r2SCAN+rVV10 run on NpO₂Cl (space group P2₁/m) finished: unit cell volume = 149.8 Å³, number of formula units Z = 2, volume per atom = 18.72 Å³